DFT results

## RbAgHfTe3 (space group P21/m)
DFT (PBE) results
cell volume V: 402.7 Å³
number of formula units Z: 2

## Ag3AuSn2 (space group P-3m1)
MS0 results
cell volume V: 116.3 Å³
number of formula units Z: 1
volume per atom: 19.39 Å³